{"formula": "BiSbSTeSe", "sg": "Cm", "xc": "rVV10", "polycrystalline shear modulus in the Voigt-Reuss-Hill approximation [GPa]": 20.53, "Hill-averaged Young's modulus [GPa]": 51.78, "Γ-point frequency of the computational cell's topmost phonon branch [1/cm]": 222.4, "ΔH_mix relative to BiSbSTe2 (C2/m) and BiSbSSe2 (C2/m) [meV atom⁻¹]": 5.112, "Poisson's ratio νH in the Hill approximation": 0.261}
{"formula": "InY2CaS", "sg": "P4/mmm", "xc": "SevenNet-0 (machine-learned potential)", "polycrystalline shear modulus in the Voigt-Reuss-Hill approximation [GPa]": 21.99, "Hill-averaged Young's modulus [GPa]": 59.67, "second-order elastic constant C11 [GPa]": 148.9, "second-order elastic constant C12 [GPa]": 45.03, "second-order elastic constant C13 [GPa]": 31.84, "second-order elastic constant C33 [GPa]": 116.2}
{"formula": "Cu2SnS2Te", "sg": "Imm2", "xc": "PET-OMat-S (machine-learned potential)", "polycrystalline shear modulus in the Voigt-Reuss-Hill approximation [GPa]": 23.50, "Hill-averaged Young's modulus [GPa]": 61.98, "Poisson's ratio νH in the Hill approximation": 0.319, "vL (polycrystal) [km/s]": 4.103, "transverse elastic wave velocity in the polycrystal [km/s]": 2.116, "Debye temperature derived from elastic moduli [K]": 247.8}
{"formula": "Zn2SrBaGe2", "sg": "P-3m1", "xc": "MACE-MPA-0 (machine-learned potential)", "polycrystalline shear modulus in the Voigt-Reuss-Hill approximation [GPa]": 25.54, "Hill-averaged Young's modulus [GPa]": 64.25, "second-order elastic constant C11 [GPa]": 92.60, "second-order elastic constant C12 [GPa]": 29.81, "second-order elastic constant C13 [GPa]": 29.13, "second-order elastic constant C33 [GPa]": 51.96}
{"formula": "InRb2H5", "sg": "P4/mmm", "case": "at the lattice parameters of K2InH5", "xc": "r²SCAN", "polycrystalline shear modulus in the Voigt-Reuss-Hill approximation [GPa]": 15.41, "Hill-averaged Young's modulus [GPa]": 38.65, "second-order elastic constant C11 [GPa]": 47.42, "second-order elastic constant C12 [GPa]": 3.88, "second-order elastic constant C13 [GPa]": 18.14}
{"formula": "HfW2ZrC4", "sg": "C2/m", "xc": "SevenNet-0 (machine-learned potential)", "polycrystalline shear modulus in the Voigt-Reuss-Hill approximation [GPa]": 86.58, "Hill-averaged Young's modulus [GPa]": 237.7, "Poisson's ratio νH in the Hill approximation": 0.372, "vL (polycrystal) [km/s]": 5.873, "transverse elastic wave velocity in the polycrystal [km/s]": 2.647, "Debye temperature derived from elastic moduli [K]": 393.6}
{"formula": "LuLa5Sb6", "sg": "C2/m", "xc": "PET-MAD-S 1.6 (machine-learned potential)", "polycrystalline shear modulus in the Voigt-Reuss-Hill approximation [GPa]": 27.98, "Hill-averaged Young's modulus [GPa]": 70.63, "Poisson's ratio νH in the Hill approximation": 0.262, "vL (polycrystal) [km/s]": 3.636, "transverse elastic wave velocity in the polycrystal [km/s]": 2.065, "Debye temperature derived from elastic moduli [K]": 211.5}
{"formula": "Hf2S3Se", "sg": "C2/m", "xc": "PET-MAD-S 1.6+D3(BJ) (machine-learned potential)", "polycrystalline shear modulus in the Voigt-Reuss-Hill approximation [GPa]": 19.43, "Hill-averaged Young's modulus [GPa]": 48.85, "Poisson's ratio νH in the Hill approximation": 0.257}
{"formula": "BaPtCd3", "sg": "I4mm", "xc": "SevenNet-l3i5 (machine-learned potential)", "polycrystalline shear modulus in the Voigt-Reuss-Hill approximation [GPa]": 13.95, "Hill-averaged Young's modulus [GPa]": 37.85, "second-order elastic constant C11 [GPa]": 54.38, "second-order elastic constant C12 [GPa]": 28.27, "second-order elastic constant C13 [GPa]": 45.13, "second-order elastic constant C33 [GPa]": 78.18}
{"formula": "Ag4NaBr5", "sg": "I4/mmm", "xc": "PET-OMat-S (machine-learned potential)", "polycrystalline shear modulus in the Voigt-Reuss-Hill approximation [GPa]": 9.70, "Hill-averaged Young's modulus [GPa]": 26.53, "second-order elastic constant C11 [GPa]": 45.32, "second-order elastic constant C12 [GPa]": 26.82, "second-order elastic constant C13 [GPa]": 27.02, "second-order elastic constant C33 [GPa]": 49.90}
{"formula": "Sn6AgNi2", "sg": "C2/m", "xc": "SevenNet-l3i5 (machine-learned potential)", "polycrystalline shear modulus in the Voigt-Reuss-Hill approximation [GPa]": 11.26, "Hill-averaged Young's modulus [GPa]": 31.55, "Poisson's ratio νH in the Hill approximation": 0.401, "vL (polycrystal) [km/s]": 2.946, "transverse elastic wave velocity in the polycrystal [km/s]": 1.200, "Debye temperature derived from elastic moduli [K]": 144.1}
{"formula": "Cd7S6Te", "sg": "R-3m", "xc": "PET-MAD-S 1.6 (machine-learned potential)", "polycrystalline shear modulus in the Voigt-Reuss-Hill approximation [GPa]": 31.19, "Hill-averaged Young's modulus [GPa]": 82.27, "second-order elastic constant C11 [GPa]": 114.9, "second-order elastic constant C12 [GPa]": 57.82, "second-order elastic constant C13 [GPa]": 53.84, "second-order elastic constant C33 [GPa]": 120.6}
{"formula": "AlZnAuCuSc4", "sg": "R-3m", "case": "m/n superlattice, m = 2, n = 2", "xc": "MACE-MPA-0 (machine-learned potential)", "polycrystalline shear modulus in the Voigt-Reuss-Hill approximation [GPa]": 40.02, "Hill-averaged Young's modulus [GPa]": 102.1, "second-order elastic constant C11 [GPa]": 142.2, "second-order elastic constant C12 [GPa]": 51.03, "second-order elastic constant C13 [GPa]": 35.39, "second-order elastic constant C33 [GPa]": 153.9}
{"formula": "Ru3Nb3Ge2Si", "sg": "P31m", "xc": "PET-OMat-S (machine-learned potential)", "polycrystalline shear modulus in the Voigt-Reuss-Hill approximation [GPa]": 82.92, "Hill-averaged Young's modulus [GPa]": 217.8, "second-order elastic constant C11 [GPa]": 325.5, "second-order elastic constant C12 [GPa]": 152.0, "second-order elastic constant C13 [GPa]": 143.0, "second-order elastic constant C33 [GPa]": 242.9}
{"formula": "YBiC3N6", "sg": "Cm", "xc": "PET-OMAD-S (machine-learned potential)", "polycrystalline shear modulus in the Voigt-Reuss-Hill approximation [GPa]": 37.86, "Hill-averaged Young's modulus [GPa]": 100.3, "Poisson's ratio νH in the Hill approximation": 0.325, "vL (polycrystal) [km/s]": 5.511, "transverse elastic wave velocity in the polycrystal [km/s]": 2.808, "Debye temperature derived from elastic moduli [K]": 397.0}
{"formula": "ZrTl3Cd3", "sg": "R-3m", "case": "1 + 1 superlattice", "xc": "PET-MAD-S 1.6 (machine-learned potential)", "polycrystalline shear modulus in the Voigt-Reuss-Hill approximation [GPa]": 24.25, "Hill-averaged Young's modulus [GPa]": 62.19, "Γ-point frequency of the computational cell's topmost phonon branch [1/cm]": 160.1, "Poisson's ratio νH in the Hill approximation": 0.282, "vL (polycrystal) [km/s]": 2.857, "transverse elastic wave velocity in the polycrystal [km/s]": 1.574}
{"formula": "MgKBO3", "sg": "C2/c", "xc": "SevenNet-0 (machine-learned potential)", "polycrystalline shear modulus in the Voigt-Reuss-Hill approximation [GPa]": 35.42, "Hill-averaged Young's modulus [GPa]": 90.85, "Poisson's ratio νH in the Hill approximation": 0.283, "vL (polycrystal) [km/s]": 6.462, "transverse elastic wave velocity in the polycrystal [km/s]": 3.557, "Debye temperature derived from elastic moduli [K]": 514.4}
{"formula": "tetragonal InTlTe2", "xc": "GGA-PBEsol", "polycrystalline shear modulus in the Voigt-Reuss-Hill approximation [GPa]": 15.69, "Hill-averaged Young's modulus [GPa]": 39.42, "second-order elastic constant C11 [GPa]": 40.61, "second-order elastic constant C12 [GPa]": 17.69, "second-order elastic constant C13 [GPa]": 16.75}
{"formula": "Sr4AgLi3As4", "sg": "I-42m", "xc": "GGA-PBEsol", "polycrystalline shear modulus in the Voigt-Reuss-Hill approximation [GPa]": 31.18, "Hill-averaged Young's modulus [GPa]": 76.60, "Γ-point frequency of the computational cell's topmost phonon branch [1/cm]": 373.4, "ΔH_mix relative to LiSrAs (P4/nmm) and AgSrAs (P4/nmm) [meV atom⁻¹]": -8.707, "Poisson's ratio νH in the Hill approximation": 0.228, "vL (polycrystal) [km/s]": 4.347}
{"formula": "NiK2H4", "sg": "I4/mmm", "xc": "r²SCAN", "polycrystalline shear modulus in the Voigt-Reuss-Hill approximation [GPa]": 8.97, "Hill-averaged Young's modulus [GPa]": 23.03, "second-order elastic constant C11 [GPa]": 28.53, "second-order elastic constant C12 [GPa]": 10.76, "second-order elastic constant C13 [GPa]": 11.43}
{"formula": "AuCaSr3", "sg": "Pm-3m", "xc": "MACE-MPA-0 (machine-learned potential)", "polycrystalline shear modulus in the Voigt-Reuss-Hill approximation [GPa]": 9.47, "Hill-averaged Young's modulus [GPa]": 24.29, "second-order elastic constant C11 [GPa]": 39.48, "second-order elastic constant C12 [GPa]": 8.23, "second-order elastic constant C44 [GPa]": 6.69, "Poisson's ratio νH in the Hill approximation": 0.283}
{"formula": "MoTa7", "sg": "P4/mmm", "xc": "PET-OMat-S (machine-learned potential)", "polycrystalline shear modulus in the Voigt-Reuss-Hill approximation [GPa]": 31.01, "Hill-averaged Young's modulus [GPa]": 88.24, "second-order elastic constant C11 [GPa]": 233.6, "second-order elastic constant C12 [GPa]": 172.1, "second-order elastic constant C13 [GPa]": 166.0, "second-order elastic constant C33 [GPa]": 235.4}
{"formula": "CsBe4As3", "sg": "P4/mmm", "xc": "PET-OMAD-S (machine-learned potential)", "polycrystalline shear modulus in the Voigt-Reuss-Hill approximation [GPa]": 34.59, "Hill-averaged Young's modulus [GPa]": 84.16, "second-order elastic constant C11 [GPa]": 119.8, "second-order elastic constant C12 [GPa]": 11.57, "second-order elastic constant C13 [GPa]": 28.06, "second-order elastic constant C33 [GPa]": 75.22}
{"formula": "Cs3At2IBr3Cl3", "sg": "Cm", "xc": "PET-MAD-S 1.6+D3(BJ) (machine-learned potential)", "polycrystalline shear modulus in the Voigt-Reuss-Hill approximation [GPa]": 6.38, "Hill-averaged Young's modulus [GPa]": 16.09, "Poisson's ratio νH in the Hill approximation": 0.261, "vL (polycrystal) [km/s]": 2.056, "transverse elastic wave velocity in the polycrystal [km/s]": 1.169, "Debye temperature derived from elastic moduli [K]": 114.8}
{"formula": "Cs3RbK2Bi2", "sg": "P3m1", "xc": "PET-OMAD-S (machine-learned potential)", "polycrystalline shear modulus in the Voigt-Reuss-Hill approximation [GPa]": 5.86, "Hill-averaged Young's modulus [GPa]": 14.55, "second-order elastic constant C11 [GPa]": 18.91, "second-order elastic constant C12 [GPa]": 6.20, "second-order elastic constant C13 [GPa]": 4.08, "second-order elastic constant C33 [GPa]": 18.42}
{"formula": "SnSi8C", "sg": "R3m", "xc": "MACE-MPA-0 (machine-learned potential)", "polycrystalline shear modulus in the Voigt-Reuss-Hill approximation [GPa]": 30.71, "Hill-averaged Young's modulus [GPa]": 81.76, "second-order elastic constant C11 [GPa]": 124.3, "second-order elastic constant C12 [GPa]": 54.36, "second-order elastic constant C13 [GPa]": 54.80, "second-order elastic constant C33 [GPa]": 151.6}
{"formula": "Be2Cd3Se5", "sg": "Imm2", "xc": "GGA-PBEsol", "polycrystalline shear modulus in the Voigt-Reuss-Hill approximation [GPa]": 24.19, "Hill-averaged Young's modulus [GPa]": 64.06, "Poisson's ratio νH in the Hill approximation": 0.324, "vL (polycrystal) [km/s]": 4.148, "transverse elastic wave velocity in the polycrystal [km/s]": 2.117}
{"formula": "BaFe2SnO6", "sg": "P4/mmm", "xc": "MACE-MPA-0 (machine-learned potential)", "polycrystalline shear modulus in the Voigt-Reuss-Hill approximation [GPa]": 36.77, "Hill-averaged Young's modulus [GPa]": 102.0, "second-order elastic constant C11 [GPa]": 169.3, "second-order elastic constant C12 [GPa]": 155.9, "second-order elastic constant C13 [GPa]": 113.5, "second-order elastic constant C33 [GPa]": 253.6}
{"formula": "SrBaO2", "sg": "P-6m2", "case": "m/n superlattice, m = 3, n = 3", "xc": "r²SCAN", "polycrystalline shear modulus in the Voigt-Reuss-Hill approximation [GPa]": 37.68, "Hill-averaged Young's modulus [GPa]": 97.96, "Poisson's ratio νH in the Hill approximation": 0.300, "vL (polycrystal) [km/s]": 4.807, "transverse elastic wave velocity in the polycrystal [km/s]": 2.571, "Debye temperature derived from elastic moduli [K]": 322.0}
{"formula": "Zr2Hf3N5", "sg": "C2/m", "xc": "PET-OMAD-S (machine-learned potential)", "polycrystalline shear modulus in the Voigt-Reuss-Hill approximation [GPa]": 145.7, "Hill-averaged Young's modulus [GPa]": 367.3, "Poisson's ratio νH in the Hill approximation": 0.261, "vL (polycrystal) [km/s]": 6.298, "transverse elastic wave velocity in the polycrystal [km/s]": 3.584, "Debye temperature derived from elastic moduli [K]": 524.9}
{"formula": "Co8W", "sg": "I4/mmm", "xc": "MACE-MPA-0 (machine-learned potential)", "polycrystalline shear modulus in the Voigt-Reuss-Hill approximation [GPa]": 115.5, "Hill-averaged Young's modulus [GPa]": 294.8, "second-order elastic constant C11 [GPa]": 397.5, "second-order elastic constant C12 [GPa]": 89.62, "second-order elastic constant C13 [GPa]": 169.4, "second-order elastic constant C33 [GPa]": 320.7}
{"formula": "CdPb6Te7", "sg": "I4/mmm", "xc": "PET-OMat-S (machine-learned potential)", "polycrystalline shear modulus in the Voigt-Reuss-Hill approximation [GPa]": 17.48, "Hill-averaged Young's modulus [GPa]": 45.43, "second-order elastic constant C11 [GPa]": 59.52, "second-order elastic constant C12 [GPa]": 37.63, "second-order elastic constant C13 [GPa]": 14.26, "second-order elastic constant C33 [GPa]": 87.94}